r2SCAN+rVV10 gives C12H32Cl2MgN4O6 (space group P-1) an elastic constant (C44) of 5.2 GPa, an elastic constant (C55) of 8.2 GPa, an elastic constant (C66) of 6.1 GPa, an elastic constant (C14) of 0.0 GPa, an elastic constant (C15) of 3.6 GPa and an elastic constant (C16) of -1.4 GPa.
DFT (r2SCAN) predicts that NaLaTiO₄ (space group P4/nmm) has a highest phonon frequency of 921 cm-1, a highest longitudinal phonon frequency at gamma of 921 cm-1, a mean phonon frequency of 310 cm-1, a Debye temperature of the mean phonon frequency of 595 K, a widest phonon gap of 46 cm-1 and a zero point energy of 57.7 meV/atom.